Computed values

| Crystal | Symmetry | Case | Functional | Remark | Result |
|---|---|---|---|---|---|
| Sn₃AlZn₄Sr₂ | P4̄m2 | - | DFT (r2SCAN) | - | mean atoms-in-molecules (AIM) charge on Sr 1.38 e; mean atoms-in-molecules (AIM) charge on Zn -0.26 e; mean atoms-in-molecules (AIM) charge on Al 0.29 e; mean atoms-in-molecules (AIM) charge on Sn -0.67 e |
| C₂H₅N₃NaO₄PS | P1̄ | - | r2SCAN+rVV10 | - | principal EFG component V_zz at the S site 18.0 ×10²¹ V/m²; S quadrupolar asymmetry parameter η_Q 0.22; absolute value of the nuclear quadrupole coupling constant of sulfur 30.2 MHz; frequency of the uppermost S NQR line 15.2 MHz |
| Cs₃B₆H₁₂S₄Br | P6₃mc | - | hybrid DFT (HSE06) | - | calculated min. direct gap 6.08 eV; calculated band-gap energy (incl. SOC) 5.96 eV |
| Pu₃AgTl₂O₁₂ | C2/m | - | DFT (r2SCAN) | - | density-of-states mass of conduction electrons 3.6 m_0; N_C (300 K) 1.7e+20 per cm³; energy of the next same-spin conduction band above the lowest conduction band 0.09 eV; energy separation to the opposite-spin conduction band minimum 0.03 eV; hole eff. mass 4.3 m_0; m*_DOS,h 4.2 m_0 |
| bcc sodium(110)/rhombohedral bismuth selenide (0001) stack | - | - | r2SCAN+rVV10 | this method failed a lab check: work of separation | work of separation W_sep 0.89 J/m² |
| Ga₂Nb₃Ti | Cmmm | (010) face, 13.0 Å film | DFT-PBEsol | - | average nearest-neighbor distance 2.739 Å; film thickness measured between the outermost atomic centers 10.68 Å; smallest interatomic separation 2.718 Å |
| NaScSSe | R3m | - | vdW-DF-cx | - | electron band mass 0.99 m_0 |
| K2LiAlH6 | R-3m | electrons | r2SCAN+SOC | - | absolute Seebeck coefficient S(T = 300 K) at doping level N = 1e+18 cm⁻³ -392 μV K⁻¹; absolute Seebeck coefficient S(T = 300 K) at doping level N = 1e+19 cm⁻³ -203 μV K⁻¹; absolute Seebeck coefficient S(T = 300 K) at doping level N = 1e+20 cm⁻³ -64 μV K⁻¹ |
| Al₃NiTi₂ | P6₃/mmc | - | DFT (r2SCAN) | metallic, and in good metals electrons carry most of the heat | K/G 1.31; v_l 7.81 km s⁻¹; sound velocity v_T (shear mode) 4.80 km s⁻¹; v_m 5.30 km s⁻¹; Debye temperature (Θ_D) 642 K; minimal lattice thermal conductivity (k_min) 1.6 W m⁻¹ K⁻¹ |
| WAlB | Cmcm | - | DFT (r2SCAN) | - | principal EFG component V_zz at the B site 0.28 ×10²¹ V/m²; B quadrupolar asymmetry parameter η_Q 0.95; absolute value of the nuclear quadrupole coupling constant of boron 0.274 MHz; frequency of the uppermost B NQR line 0.157 MHz |
| LaMg3Rh | P21/m | (010) surface, ending in half a plane of Mg over LaMgRh | DFT (r2SCAN) | - | mean of the two principal surface stresses (tension positive) 0.8 N/m |
| PbH₄S₃O₁₂ | P1̄ | - | r2SCAN+rVV10 | - | energy above hull (E_hull) 5 meV atom⁻¹; atomisation energy per atom 4.14 eV/atom; ρ_calc 3.51 g/cm3; formation energy with SOC -1.331 eV/atom |